Within the study of doping limits (r2SCAN+rVV10, against HSE06's band edges), Ba3SnP3 (space group P21/c) is found to have an E_F − E_V at the p-type doping limit of -0.28 eV.

Sn20Zn19CdN40 (space group P-4) was studied in the study of doping limits (r2SCAN, against HSE06's band edges), where its E_F − E_V at the p-type doping limit equals 1.44 eV and its n-type doping limit below the conduction band minimum equals -1.36 eV.

TiZrBa2O6 (space group R-3m) was studied in the study of doping limits (r2SCAN, against HSE06's band edges), where its E_F − E_V at the p-type doping limit equals 1.19 eV and its n-type doping limit below the conduction band minimum equals -0.90 eV.

SnAlCaN3 (space group Pmc2_1) was studied in the study of doping limits (r2SCAN, against HSE06's band edges), where its E_F − E_V at the p-type doping limit equals 1.24 eV, its n-type doping limit below the conduction band minimum equals 0.83 eV and its lower of the n-type and p-type doping limits equals 0.83 eV.

ordered Sn0.0625Ge0.25Si0.6875 (space group F-43m) was studied in the study of doping limits (r2SCAN+rVV10, against HSE06's band edges), where its E_F − E_V at the p-type doping limit equals -1.46 eV and its n-type doping limit below the conduction band minimum equals -0.78 eV.